Calculated properties

## hexagonal lutetium tantalum nitride LuTa3N4 (P63/mmc, hexagonal)
r2SCAN meta-GGA results
cell volume V: 178.1 Å³
number of atoms in the cell: 16

## orthorhombic lead telluride PbTe2 (Pnnm, orthorhombic)
PET-OMat-S (machine-learned potential) results
cell volume V (Z = 2): 240.3 Å³

## hexagonal nickel gallium silicide Ni3GaSi2 (P6/mmm, hexagonal)
MACE-MPA-0 (machine-learned potential) results
cell volume V (6 atoms): 80.27 Å³

## tetragonal indium gallium aluminum nitride InGaAl2N4 (P-42m, tetragonal)
GGA-PBEsol results
cell volume V: 94.61 Å³
number of formula units Z: 1

## Al3BC (P63/mmc)
r2SCAN meta-GGA results
cell volume V: 125.1 Å³
number of formula units Z: 2

## orthorhombic intermetallic Mn3Co2Ni7 (Pmmm, orthorhombic)
MEAM (force field) results
cell volume V (Z = 1): 135.3 Å³
volume per atom: 11.27 Å³

## NaLi3Sb2Nb2O12 (R3)
GGA-PBE results
cell volume V (hexagonal axes): 668.9 Å³
number of formula units Z: 3

## hexagonal intermetallic ZrAuSn (P63/mmc, hexagonal)
PET-OMAD-S (machine-learned potential) results
cell volume V (6 atoms): 119.2 Å³

## monoclinic Zn2Si2AsP3 (C2, monoclinic)
r2SCAN meta-GGA results
cell volume V: 312.0 Å³
number of atoms in the cell: 16
volume per atom: 19.50 Å³

## L12 La3In (Pm-3m, cubic)
r2SCAN meta-GGA results
cell volume V (Z = 1): 131.2 Å³
volume per atom: 32.79 Å³

## MgNb2O6 (Amm2)
r2SCAN meta-GGA results
cell volume V (Z = 2): 306.4 Å³

## C15 NbCo2 (Fd-3m, cubic)
r2SCAN meta-GGA results
cell volume V: 297.3 Å³
number of formula units Z: 8

## cubic copper zinc antimonide CuZnSb (F-43m, cubic)
r2SCAN meta-GGA results
cell volume V (12 atoms): 221.9 Å³

## ZrMoC2 (R3m)
CHGNet 0.3.0 (machine-learned potential) results
cell volume V (hexagonal axes): 349.7 Å³
number of atoms in the cell: 24

## trigonal intermetallic Hf3NbAl2 (P-3m1, trigonal)
MACE-MPA-0 (machine-learned potential) results
cell volume V (Z = 1): 113.3 Å³

## Na2LiBiCl6 (R3)
r2SCAN+rVV10 results
cell volume V (hexagonal axes): 736.5 Å³
number of formula units Z: 3
volume per atom: 24.55 Å³

## B2 nickel monoaluminide (Pm-3m, cubic)
r2SCAN meta-GGA results
cell volume V: 23.40 Å³
number of formula units Z: 1

## ScTe (P63/mmc)
PET-OMAD-S (machine-learned potential) results
cell volume V: 194.6 Å³
number of atoms in the cell: 8

## monoclinic Pd2SeS (P21/c, monoclinic)
r2SCAN+rVV10 results
cell volume V: 887.0 Å³
number of atoms in the cell: 48

## rhombohedral SnP2S6 (R3, rhombohedral)
revPBE results
remark: it relaxed far from the starting structure
cell volume V (hexagonal axes): 917.2 Å³
number of atoms in the cell: 27

## Cs2Tl2V2O7 (P-3m1)
r2SCAN meta-GGA results
cell volume V (Z = 1): 265.2 Å³

## tetragonal intermetallic Mg6AlGa (P4/mmm, tetragonal)
OFR2 results
cell volume V: 159.1 Å³
number of formula units Z: 1

## trigonal europium magnesium cadmium phosphide EuMgCdP2 (P3m1, trigonal)
r2SCAN meta-GGA results
cell volume V (Z = 1): 113.5 Å³

## monoclinic intermetallic ZrTa2W3 (P2/m, monoclinic)
r2SCAN meta-GGA results
cell volume V (Z = 1): 104.0 Å³
volume per atom: 17.33 Å³